Simulation summary

cobalt hafnium silicide Co2HfSi2 [I4/mmm], +3% biaxial strain in the (100) plane by DFT-HSE06 → calculated band gap 0.00 eV